DFT results

[r²SCAN] YCuAu in P-6m2: unit-cell volume (Z = 1) = 59.97 Å³, volume per atom = 19.99 Å³
[HSE] Sr15Ti16SnO48 in R3, no. 146: unit-cell volume (hexagonal axes, Z = 3) = 2863 Å³
[LDA] A15 Cr3Si: unit cell volume (8 atoms) = 87.00 Å³
[GGA-PBEsol] GaB2 in P6/mmm, no. 191: volume of the conventional unit cell (Z = 1) = 27.86 Å³, volume per atom = 9.287 Å³
[r2SCAN+rVV10] NaAgTeI6 in R3: volume of the unit cell (hexagonal axes) = 996.7 Å³, number of atoms in the cell = 27, volume per atom = 36.91 Å³
[r²SCAN] BaCr2P2 in I4/mmm: unit-cell volume = 205.6 Å³, number of atoms in the cell = 10, volume per atom = 20.56 Å³
[r²SCAN] CdNiO2 in P3m1, no. 156: unit cell volume = 54.27 Å³, number of formula units Z = 1, volume per atom = 13.57 Å³
[r²SCAN] Zr3NiSb7 in Pnma, no. 62: cell volume (Z = 4) = 1006 Å³
[r²SCAN] ThCu2In in P63/mmc, no. 194: conventional cell volume = 159.4 Å³, number of atoms in the cell = 8
[WC] AuCuSnBi in P3m1, no. 156: unit-cell volume (4 atoms) = 87.22 Å³
[GGA-PBEsol] Zn3CdSi4As8 in C2: unit cell volume = 703.1 Å³, number of atoms in the cell = 32, volume per atom = 21.97 Å³
[GGA-PBEsol] Sn6Pb5Si5 in P3m1: conventional cell volume (16 atoms) = 498.4 Å³, volume per atom = 31.15 Å³